First-principles data

* Pd<sub>6</sub>Si<sub>2</sub>Ge (P-62m): SevenNet-0 (machine-learned potential) (remark: doubtful: it relaxed to a cell whose proportions differ from the given one's by over 8%) cell volume V (Z = 1) 134.6 Å³, volume per atom 14.95 Å³
* Zn<sub>3</sub>Sb<sub>2</sub>P<sub>4</sub> (P-43m): PBEsol unit cell volume 208.2 Å³, number of atoms in the cell 9
* TaGeSi (I4mm): PET-OMat-S (machine-learned potential) conventional cell volume 93.67 Å³, number of formula units Z 2
* Cd<sub>2</sub>NbC<sub>2</sub> (Imm2): PBEsol unit-cell volume 185.9 Å³, number of atoms in the cell 10
* ordered PbHf<sub>0.5</sub>Ti<sub>0.5</sub>O<sub>3</sub> (P4/mmm): LDA conventional cell volume (10 atoms) 127.1 Å³
* Rh<sub>4</sub>NiIn<sub>5</sub> (P4/mmm): r2SCAN+rVV10 volume of the conventional unit cell (10 atoms) 160.0 Å³
* HfNb<sub>2</sub>CN<sub>2</sub> (Immm): PET-OMat-S (machine-learned potential) volume of the unit cell (Z = 2) 137.7 Å³
* KTaSe<sub>2</sub> (P6<sub>3</sub>/mmc): HSE06 unit cell volume 179.3 Å³, number of formula units Z 2
* Cs<sub>2</sub>AgTlF<sub>6</sub> (Fm-3m): SevenNet-l3i5+D3(BJ) (machine-learned potential) volume of the conventional unit cell (Z = 4) 793.2 Å³
* Zn2Al3 (P-3m1): PBEsol volume of the conventional unit cell (Z = 1) 77.61 Å³
* Ta<sub>2</sub>Ga<sub>5</sub>Co (C222): PBEsol (remark: doubtful: it relaxed to a cell whose proportions differ from the given one's by over 8%) unit cell volume (Z = 2) 237.0 Å³
* NaIn(TeO<sub>3</sub>)<sub>2</sub> (Pbca): MS2 unit-cell volume 1195 Å³, number of atoms in the cell 80, volume per atom 14.94 Å³